{"formula": "Sr₆Co₃ScO₁₂", "sg": "P1", "xc": "r2SCAN+U", "B0 [GPa]": 131}